According to r2SCAN, tetragonal Ta-Pt-Zn compound TaPt5Zn4 (space group P4/mmm, no. 123) has an E above hull of 8 meV per atom, a cohesive energy of 4.87 eV per atom, a N(EF) of 0.29 per eV per atom, a band value of the electronic specific heat coefficient of 6.9 mJ/(mol K²), a D_calc of 16.16 g/cc and a spin-orbit-corrected formation energy per atom of -0.621 eV per atom. At the r2SCAN level, orthorhombic yttrium cobalt germanide (Y2CoGe4) (space group Amm2, no. 38) shows an E above hull of 12 meV per atom, a cohesive energy of 4.72 eV per atom, a N(EF) of 0.44 per eV per atom, a band value of the electronic specific heat coefficient of 7.28 mJ/(mol K²) and a D_calc of 6.53 g/cc. According to r2SCAN, CoNi2Pt (space group Pmm2) has an E above hull of 42 meV per atom, a cohesive energy of 4.99 eV per atom, a N(EF) of 1.04 per eV per atom, a band value of the electronic specific heat coefficient of 9.76 mJ/(mol K²), a D_calc of 12.87 g/cc and a spin-orbit-corrected formation energy per atom of -0.058 eV per atom. According to r2SCAN+rVV10, La5Bi2Sb2 (space group Cmce) has an E above hull of 41 meV per atom, a cohesive energy of 4.78 eV per atom, a N(EF) of 0.88 per eV per atom, a band value of the electronic specific heat coefficient of 18.72 mJ/(mol K²), a D_calc of 7.40 g/cc and a spin-orbit-corrected formation energy per atom of -1.235 eV per atom. At the r2SCAN level, hexagonal Ho-Ag-Pb compound HoAgPb (space group P6_3mc, no. 186) (remark: 4f levels left out) shows an E above hull of 0.0 meV per atom, a N(EF) of 0.13 per eV per atom, a band value of the electronic specific heat coefficient of 0.90 mJ/(mol K²), a D_calc of 10.89 g/cc and a spin-orbit-corrected formation energy per atom of -0.503 eV per atom. According to r2SCAN, hexagonal Sc-Zr-Zn compound ScZrZn6 (space group P-6m2, no. 187) has an E above hull of 15 meV per atom, a cohesive energy of 2.64 eV per atom, a N(EF) of 0.34 per eV per atom, a band value of the electronic specific heat coefficient of 6.48 mJ/(mol K²) and a D_calc of 6.84 g/cc. According to r2SCAN+U, Mn8PoO16 (space group P-1) has an E above hull of 52 meV per atom, a N(EF) of 0.15 per eV per atom, a band value of the electronic specific heat coefficient of 8.8 mJ/(mol K²), a D_calc of 5.38 g/cc and a spin-orbit-corrected formation energy per atom of -1.786 eV per atom. At the r2SCAN level, Mn5Ga (space group Cmmm) shows an E above hull of 16 meV per atom, a cohesive energy of 3.26 eV per atom, a N(EF) of 0.51 per eV per atom, a band value of the electronic specific heat coefficient of 7.20 mJ/(mol K²) and a D_calc of 6.51 g/cc.